LaInS3 [P2_1/m]; r2SCAN; elastic constant (C11) 88.9 GPa; elastic constant (C12) 37.0 GPa; elastic constant (C13) 57.0 GPa; elastic constant (C22) 124 GPa; elastic constant (C23) 62.3 GPa; elastic constant (C33) 133 GPa
orthorhombic disilicon dinitride oxide (110) with a trigonal tantalum hemicarbide (0001) overlayer; r2SCAN+rVV10 with HSE06 band edges (remark: this method failed a lab check: a barrier's change between two metals on one substrate); electron barrier 3.01 eV; hole barrier 3.64 eV
Sr2Cu2ZrS5 [C2/m], electrons in the conduction band; HSE06 + spin-orbit coupling; Seebeck coefficient at 600 K (doping 1e+18 per cm³) -567 μV/K; Seebeck coefficient at 600 K (doping 1e+19 per cm³) -371 μV/K; Seebeck coefficient at 600 K (doping 1e+20 per cm³) -190 μV/K; Seebeck coefficient at 600 K (doping 1e+21 per cm³) -55 μV/K
film of cubic titanium nitride (100) on tetragonal xenon difluoride (101); r2SCAN+rVV10; shortest distance across 1.78 Å; interface dipole -2.39 eV
La2CoCu3Ge4 [P-4m2]; r2SCAN; plasma frequency 3.11 eV; rms Fermi velocity 4.11 ×10⁵ m/s; resistivity times mean free path 23.1 ×10⁻¹⁶ Ω m²; lowest plasma frequency 2.73 eV; highest plasma frequency 3.28 eV; resistivity times mean free path along best axis 21.6 ×10⁻¹⁶ Ω m²
FePd4Ag [Pmmm]; r2SCAN; shear modulus 42.2 GPa; Young's modulus 117 GPa; Poisson ratio 0.38; density 10.9 g/cm³; hydrostatic bulk modulus 163 GPa; universal anisotropy index 2.5
LaCu2Zn3 [P6/mmm]; r2SCAN; width of hyperbolic range 0.00 eV; mean interband ε2 from 800 to 2500 nm 43
AlIn3Ga4As6Sb2 [Pm], lattice fixed to that of AlIn3Ga4P6Sb2; r2SCAN; mean distance to the nearest neighbour 2.469 Å; mean distance from the As site to its 4 nearest neighbours 2.500 Å